Simulation summary

Mo2Se3Te (P-6m2) was studied in SCAN+rVV10, where its conventional cell volume equals 260.9 Å³ and its number of formula units Z equals 2.

Within PET-OMAD-S (machine-learned potential), Be (P63/mmc) is found to have a volume of the conventional unit cell of 15.64 Å³ and a number of atoms in the cell of 2.

Within PBE, Hf4Al2CO (P-3m1) is found to have a unit cell volume (8 atoms) of 129.2 Å³.

La4Co2ZnCd2 (Pm) was studied in MACE-MPA-0 (machine-learned potential), where its conventional cell volume equals 227.7 Å³ and its number of formula units Z equals 1.